Crystal & Space group & Case & Theory & Result \\
\hline
SrB$_{6}$ (1 1 1) & Pm$\bar{3}$m & 3 B termination above Sr & DFT (r2SCAN) & isotropic surface stress f (tensile positive) 0.2 N/m \\
HgInAlSe$_{4}$ & I$\bar{4}$ & - & strained cells' stresses (r2SCAN+rVV10) & P-wave modulus M as provided to AMSET 59 GPa \\